beta-tellurium monoiodide by HSE06 + spin-orbit coupling → n_i(600 K) 3.3e+15 per cm³, n_i(900 K) 2.2e+17 per cm³
zinc oxide in R3m by r2SCAN + spin-orbit coupling (remark: The undoped crystal's own electrons and holes change the coefficient by 10 μV/K or more up to 10¹⁸ per cm³ at 900 K, and the second set's often at heavier doping and lower temperature too. Those values hang on the gap, and on giving electrons and holes the same relaxation time. r2SCAN usually makes a gap too narrow. HSE06 gives these bands a gap of 2.47 eV) → n_i(900 K) 4.7e+16 per cm³